Computed values

At the PBEsol+SOC level, Al₄OsRu (Pmc2₁) shows an electronic density of states near the Fermi level (within about 0.4 eV) of 0.384 states/eV per atom. At the r²SCAN+SOC level, a neutral Ga vacancy (8-fold site) in Ru3PtGa4 (R-3m) (32-atom cell) (remark: doubtful: the average over energy may be far from the value at the Fermi level itself, and can even change the other way) shows an electronic density of states near the Fermi level (within about 0.4 eV) of 0.582 states/eV per atom. At the TM level, substitutional Co on the Al site (Co(Al)) (site 3 of 3) in Al₆Fe (Cmcm) (1 in 24) shows an electronic density of states near the Fermi level (within about 0.4 eV) of 0.367 states/eV per atom. According to r²SCAN, In₂Ni₆SbSn (P-6m2) has an electronic density of states near the Fermi level (within about 0.4 eV) of 0.577 states/eV per atom. According to rVV10, Cu₂O₆Sn₃Zn (P4mm) has an electronic density of states near the Fermi level (within about 0.4 eV) of 0.306 states/eV per atom. According to rev-vdW-DF2, 4Hc-Se₂Ta (+6.75% shear strain between [11-20] and [0001]) has an electronic density of states near the Fermi level (within about 0.4 eV) of 0.680 states/eV per atom, an E_strain of 3.145 meV atom⁻¹ and a shear stress τ of -0.011 GPa. According to vdW-DF, Ti3NbSi8 (Cm) has an electronic density of states near the Fermi level (within about 0.4 eV) of 0.356 states/eV per atom. At the WC level, Nb₂RuTi₂ (R-3m) shows an electronic density of states near the Fermi level (within about 0.4 eV) of 1.098 states/eV per atom. At the r²SCAN+SOC level, Nb₁₀PdPt (C2/m) shows an electronic density of states near the Fermi level (within about 0.4 eV) of 0.883 states/eV per atom. According to r²SCAN, Mn5Si3 (P63/mcm) (+0.5% biaxial strain in the (0001) plane) (remark: doubtful: the average over energy may be far from the value at the Fermi level itself, and can even change the other way) has an electronic density of states near the Fermi level (within about 0.4 eV) of 0.940 states/eV per atom. At the WC level, Fe5Co2Pd2Ni (P4/mmm) shows an electronic density of states near the Fermi level (within about 0.4 eV) of 0.905 states/eV per atom, a spin polarisation of the electronic states near the Fermi level of -61.22 % and a maximum site-projected spin moment of 2.842 μ_B. According to PBEsol, CaMgFe4O6 (C2/m) has an electronic density of states near the Fermi level (within about 0.4 eV) of 0.525 states/eV per atom, a spin polarisation of the electronic states near the Fermi level of -93.05 %, a max. Γ phonon freq. (computed cell) of 522.0 cm^-1 and a maximum site-projected spin moment of 3.511 μ_B. According to HISS, Ag₆Co₃Cu₆Ru (Pm) (-0.5% uniaxial strain along [100]) has an electronic density of states near the Fermi level (within about 0.4 eV) of 0.250 states/eV per atom, a spin polarisation of the electronic states near the Fermi level of -16.14 % and a maximum site-projected spin moment of 2.224 μ_B. According to r²SCAN, CuIn₃Sr (I4mm) has an electronic density of states near the Fermi level (within about 0.4 eV) of 0.375 states/eV per atom. According to LDA, Hf₂In₃Zn (P2/m) has an electronic density of states near the Fermi level (within about 0.4 eV) of 0.400 states/eV per atom. According to r²SCAN-L, AgAuPdSn₂ (P3m1) has an electronic density of states near the Fermi level (within about 0.4 eV) of 0.336 states/eV per atom.